r²SCAN predicts that TaPdZn2 in P4/mmm has an interband imaginary permittivity ε″ at 3 eV of 13 and an interband imaginary permittivity ε″ at 5 eV of 8.5. r²SCAN gives orthorhombic LaPdZn$_{2}$Ga in Imm2 a density of states at the Fermi energy of 0.54 per eV per atom. r²SCAN predicts that MgAg2Zn10 in Fmmm has a colour parameter L* of 91, a CIE 1976 a* coordinate of 0.00, a CIELAB b* of 0.00 and a CIE 1976 a,b chroma of 0.00. r2SCANh gives orthorhombic BiInTe in Pnma a magnetic moment of 0.00 μB/atom. r2SCAN+rVV10 with HSE06 band edges gives a K vacancy (VK) in cubic antiperovskite K$_{3}$OI (Δμ at the growth limit of lowest defect ΔH$_{f}$) (remark: further charges may be stable) a formation energy (E$_{F}$ = E$_{g}$/2) of 0.61 eV. r2SCAN+rVV10 with HSE06 band edges predicts that F incorporated on the Se sublattice (FSe) in monoclinic hafnium triselenide in P2$_{1}$/m (site 2e, (x, y, z) = (0.74, 0.25, 0.45), μ limit with the lowest defect E$_{form}$) has a formation energy at the VBM for charge state +1 of 0.86 eV and a formation energy at the VBM for charge state 0 of 1.76 eV. r²SCAN predicts that NdNaBr₄ in No. 2 (remark: 4f moments left out) has a magnetic moment of 0.00 μB/atom. r2SCAN+U predicts that ScInW2O8 in P-3m1 has a highest polar longitudinal optical phonon frequency of 1000 1/cm. r²SCAN gives monoclinic K$_{2}$UOs$_{3}$O$_{12}$ in C2 a theoretical energy gap of 0.00 eV. r2SCAN+rVV10 predicts that triclinic C$_{26}$H$_{36}$B$_{10}$O$_{8}$ in P$\bar{1}$ has a conduction-band density-of-states effective mass of 4.5 m_e, a N$_{c}$ at 300 K of 2.4e+20 per cm³, a splitting between the lowest and second-lowest conduction bands of 0.09 eV, a hole eff. mass of 1.9 m_e, a hole DOS effective mass of 3.4 m_e and an effective density of states in the valence band at 300 K of 1.6e+20 per cm³. r²SCAN gives MoSi2-type FeAl2 in I4/mmm a formation energy of -0.26 eV/atom. Measurements on FeAl2 (P-1) find a formation enthalpy of -18.9 kcal/mol (298 K). r²SCAN gives Y4GeSeS2 in P2/m an Y 4d PDOS at E$_{F}$ (states/eV/Y atom) of 0.51, a Ge 4s PDOS at E$_{F}$ (states/eV/Ge atom) of 0.003, a Ge 4p PDOS at E$_{F}$ (states/eV/Ge atom) of 0.13, a Se 4p PDOS at E$_{F}$ (states/eV/Se atom) of 0.072 and a S 3p PDOS at E$_{F}$ (states/eV/S atom) of 0.058.